MACE-MPA-0 (machine-learned potential) predicts that Sn4Se3S [Pm-3m] has a unit cell volume of 216.8 Å³ and a number of formula units Z of 1. r2SCAN gives cubic ZrO2 [Fm-3m] a unit-cell volume of 131.9 Å³ and a number of formula units Z of 4.